DFT results

formula	symmetry	method	remark	result
ZrP2	Pnma	HSE06 + SOC	-	undoped carriers of each sign (300 K) 5.2e+20 per cm³; undoped carriers of each sign (600 K) 5.5e+20 per cm³; undoped carriers of each sign (900 K) 6.1e+20 per cm³
YbCd2Sb2	P-3m1	r2SCAN + SOC	The undoped crystal's own electrons and holes change the coefficient by 10 μV/K or more up to 10²¹ per cm³ at 300 K, up to 10²¹ at 600 K and up to 10²¹ at 900 K, and the second set's often at heavier doping and lower temperature too. Those values, of which some even have their sign reversed, hang on the overlap, and on giving electrons and holes the same relaxation time. r2SCAN can close a real gap	undoped carriers of each sign (300 K) 4.6e+20 per cm³; undoped carriers of each sign (600 K) 8.1e+20 per cm³; undoped carriers of each sign (900 K) 1.2e+21 per cm³
Bi2ZnTiO6	Cm	r2SCAN + SOC	-	undoped carriers of each sign (900 K) 1.6e+16 per cm³
Li₂AgGe	R3̄m, No. 166	HSE06 + SOC	-	undoped carriers of each sign (300 K) 4.3e+21 per cm³; undoped carriers of each sign (600 K) 4.3e+21 per cm³; undoped carriers of each sign (900 K) 4.3e+21 per cm³
TmCuPb	P63mc	r2SCAN + SOC	The undoped crystal's own electrons and holes change the coefficient by 10 μV/K or more up to 10²⁰ per cm³ at 300 K, up to 10²¹ at 600 K and up to 10²¹ at 900 K, and the second set's often at heavier doping and lower temperature too. Those values, of which some even have their sign reversed, hang on the overlap, and on giving electrons and holes the same relaxation time. r2SCAN can close a real gap. In the DFT code and without spin-orbit coupling, HSE06 gives these bands no gap	undoped carriers of each sign (300 K) 4.8e+20 per cm³; undoped carriers of each sign (600 K) 5.1e+20 per cm³; undoped carriers of each sign (900 K) 5.6e+20 per cm³
Sr₂Ca₃P₄	P2₁/c, No. 14	HSE06 + SOC	-	undoped carriers of each sign (900 K) 4.4e+16 per cm³
Ba₂ScTaS₆	P2₁/c, No. 14	HSE06 + SOC	-	undoped carriers of each sign (900 K) 2.6e+16 per cm³
ScAgSn	P6̄2m, No. 189	HSE06 + SOC	-	undoped carriers of each sign (300 K) 3.9e+20 per cm³; undoped carriers of each sign (600 K) 4.5e+20 per cm³; undoped carriers of each sign (900 K) 5.2e+20 per cm³